Simulation summary

monoclinic silver technetium chloride (AgTcCl6) (#5)
functional: HSE06+D3
volume: 22 Å³ per atom

UO2(SO4) (P21/c)
functional: HSE06+D3
formation energy: -2.3 eV per atom
measured: formation enthalpy -1845.6 kJ/mol (β, 298.15 K, solution calorimetry)

Tl2Te3 (Cc)
functional: r2SCAN+rVV10
density: 7.53 g/cm³
energy above competing phases: 43 meV/atom
cohesive energy: 2.62 eV/atom
measured: density 7.988 g/cm³ (monoclinic, X-ray density, X-ray diffraction)

monoclinic CsVTeO6 (#5)
functional: r²SCAN
static dielectric constant: 28

rhombohedral ZrSn(BO3)2 (#148)
functional: r2SCAN+rVV10
volume: 12 Å³ per atom

trigonal barium nickel fluoride (BaNi2F6) (#162)
functional: r2SCAN+U
density: 4.48 g/cm³
energy above competing phases: 28 meV/atom

AlH3 (R-3c), at 5 GPa
functional: LDA (VWN)
hole mass (harmonic mean over directions): 0.898 m_e

L12 Cu3Al
functional: r²SCAN
formation energy: -0.2 eV per atom
measured: Cu3Al (phase not stated): formation enthalpy -16.8 kcal/mol (298 K)

hexagonal YCuSn intermetallic (#186)
functional: r²SCAN
density: 6.98 g/cm³
cohesive energy: 4.43 eV/atom
states at Fermi level: 0.12 per eV per atom

monoclinic calcium zinc oxide (CaZn4O5) (#8)
functional: r²SCAN
net magnetic moment: 0.0 μB per atom

cubic YB6 (yttrium hexaboride) (#221)
functional: PBE
volume: 10 Å³ per atom

Na2HgSn (F-43m)
functional: PBEsol
density of states within about 0.2 eV of the Fermi level: 0.156 states/eV per atom
mean Fermi velocity: 8.092 10⁵ m/s